compound & symmetry & case & theory & remark & result \\
\hline
Zr2Pd3Cu2 & C2/m & - & r2SCAN & - & average atomic basin volume of zirconium from Bader analysis 13.3 Å^3; average atomic basin volume of palladium from Bader analysis 17.9 Å^3; average atomic basin volume of copper from Bader analysis 15.0 Å^3 \\
SrIrPdSn2 & P4/nmm & - & r2SCAN & - & DOS at EF with SOC 0.35 per eV per atom \\
CsRb2KAu4 & R-3m & - & r2SCAN & - & average atomic basin volume of cesium from Bader analysis 34.5 Å^3; average atomic basin volume of rubidium from Bader analysis 26.9 Å^3; average atomic basin volume of potassium from Bader analysis 21.7 Å^3; average atomic basin volume of gold from Bader analysis 41.6 Å^3 \\
α2-Ti3Al(10-10)/orthorhombic Al4CO4(010) & - & - & r²SCAN+rVV10 with HSE06 band edges & this method failed a lab check: a barrier's change between two metals on one substrate & n-SBH 1.01 eV; p-SBH 4.20 eV \\
CrNi5(110) surface & P4/mmm & slab thickness = 6.9 Å & TM & doubtful & net magnetization 0.46 Bohr magnetons per atom \\
Ti5Si3B(0001) surface & P6_3/mcm & a half-occupied layer of Ti2B termination above Ti3Si3 & r2SCAN & - & workfunction 3.41 eV \\
GeTe2 & Fdd2 & - & r²SCAN+rVV10 & - & calculated direct gap Eg,dir with spin-orbit coupling included 0.67 eV \\
Na2Ca3B5O8(SO4)2(OH)2Cl & C2/c & - & r2SCAN & - & number of electrons in occupied 1s states per H atom 0.4; mean energy of the filled hydrogen 1s states measured from the valence band edge -5.80 eV; number of electrons in occupied 2p states per B atom 1.1; mean energy of the filled boron 2p states measured from the valence band edge -5.04 eV; number of electrons in occupied 3p states per S atom 1.2; mean energy of the filled sulfur 3p states measured from the valence band edge -6.28 eV \\